DFT results

PBEsol gives Pd7In (I4/mmm) a volume of the conventional unit cell of 241.0 Å³ and a number of atoms in the cell of 16. SevenNet-l3i5 (machine-learned potential) predicts that scandium tantalate (I-4m2) has a unit-cell volume of 162.5 Å³, a number of formula units Z of 2 and a volume per atom of 13.54 Å³. PBEsol gives KZnBi (P4/nmm) a unit cell volume of 179.7 Å³ and a number of atoms in the cell of 6. PET-OMat-S (machine-learned potential) predicts that Tm2In (P63/mmc) has a unit cell volume (Z = 2) of 162.9 Å³. LDA predicts that SrPdGe3 (Fmm2) has a cell volume of 396.8 Å³ and a number of formula units Z of 4. r²SCAN+rVV10 gives ScTe5 (Cmcm) a unit cell volume (24 atoms) of 805.2 Å³. PET-MAD-S 1.6 (machine-learned potential) predicts that MoPd7 (I4/mmm) has a conventional cell volume of 238.6 Å³ and a number of atoms in the cell of 16. r²SCAN predicts that Hf2Mo2N (P4/mmm) has a conventional cell volume of 154.3 Å³ and a number of formula units Z of 2. r²SCAN gives NbMoN (I41md) a unit-cell volume (Z = 4) of 151.0 Å³. SevenNet-l3i5 (machine-learned potential) gives ZrAl2Si (I4/mmm) a unit cell volume (8 atoms) of 136.0 Å³. PBEsol predicts that RhPd (I41/amd) has a volume of the conventional unit cell of 112.0 Å³ and a number of atoms in the cell of 8. LDA predicts that In2PN (P-4m2) has a unit cell volume (4 atoms) of 77.44 Å³.